| Formula | Space group | Functional | Result |
|---|---|---|---|
| trigonal GeSnC | P3m1 | LDA | unit cell volume 116.8 Å³; number of formula units Z 2; volume per atom 19.46 Å³ |
| tetragonal Cs4Na4PoTe3 | I4mm | PBEsol | unit cell volume 952.6 Å³; number of formula units Z 2; volume per atom 39.69 Å³ |
| tetragonal HfVGa | P4/nmm | PBEsol | conventional cell volume (6 atoms) 98.21 Å³ |
| rock-salt YTe | Fm-3m | r²SCAN | unit cell volume (Z = 4) 234.3 Å³; volume per atom 29.29 Å³ |
| monoclinic Rb2CuVTe2Se2 | C2/c | PBEsol | unit cell volume 1004 Å³; number of formula units Z 4 |
| rhombohedral Sc4Ir2Au | R-3m | HISS | cell volume (hexagonal axes, Z = 3) 401.6 Å³ |
| hexagonal NdPtSn | P-62m | r²SCAN | unit cell volume (Z = 3) 206.8 Å³ |
| SrRu2Ge2 | I4/mmm | MACE-MPA-0 (machine-learned potential) | unit-cell volume (Z = 2) 201.1 Å³ |
| trigonal magnesium tin nitride | P3m1 | r²SCAN | volume of the unit cell 56.14 Å³; number of atoms in the cell 4 |
| Mg3CdPbO6 | R3m | PET-OMat-S (machine-learned potential) | unit cell volume (hexagonal axes, Z = 3) 469.3 Å³; volume per atom 14.22 Å³ |
| orthorhombic C2H3As | Cmc2_1 | vdW-DF3-opt1 | unit cell volume (Z = 4) 312.0 Å³ |
| In4AlGaP2As4 | Cm | PBEsol | cell volume V 609.5 Å³; number of formula units Z 2; volume per atom 25.40 Å³ |
| orthorhombic V3Rh5 | Amm2 | r²SCAN | cell volume 215.7 Å³; number of formula units Z 2 |
| Nb4Mo2Si3Ge | Immm | PBEsol | unit cell volume (40 atoms) 611.8 Å³ |
| tetragonal BeCdSnSiP4 | I-4 | PBEsol+D3 | conventional cell volume (Z = 2) 320.8 Å³; volume per atom 20.05 Å³ |
| monoclinic Cu2GeSeS2 | Cc | r²SCAN | volume of the unit cell 463.9 Å³; number of atoms in the cell 24 |